Computed values

| Formula | Space group | Case | Functional | Remark | Result |
|---|---|---|---|---|---|
| CuIn2PSe2 | No. 119 | temperature: 300 K | r²SCAN+rVV10 | - | lattice thermal conductivity κ_L in the a direction 10 W/(m K); lattice thermal conductivity along the b axis 10 W/(m K); lattice thermal conductivity κ_l in the c direction 7.8 W/(m K) |
| BiCu3S4 | No. 31 | temperature: 300 K | r²SCAN | metallic, and in good metals electrons carry most of the heat; the lattice part leaves out scattering by electrons, so may be too high | lattice thermal conductivity κ_L in the a direction 1.3 W/(m K); lattice thermal conductivity along the b axis 0.94 W/(m K); lattice thermal conductivity κ_l in the c direction 1.2 W/(m K) |
| Ga4O9V2 | No. 165 | temperature: 300 K | r²SCAN+U | - | phonon thermal conductivity (κ_ph) 5.8 W/(m K); isotopically pure lattice thermal conductivity 5.8 W/(m K); κ_lat (grain size 100 nm) 4.4 W/(m K); lattice thermal diffusivity α_L 1.8 mm²/s; volumetric heat capacity at constant volume 3.16 MJ/(m³ K); anharmonic linewidth/frequency (heat-capacity-weighted, %) 2.9 |
| BaCuF4 | No. 36 | temperature: 300 K | r²SCAN | - | phonon thermal conductivity (κ_ph) 1.3 W/(m K); isotopically pure lattice thermal conductivity 1.3 W/(m K); κ_lat (grain size 100 nm) 1.1 W/(m K); lattice thermal diffusivity α_L 0.49 mm²/s; volumetric heat capacity at constant volume 2.57 MJ/(m³ K); anharmonic linewidth/frequency (heat-capacity-weighted, %) 7.4 |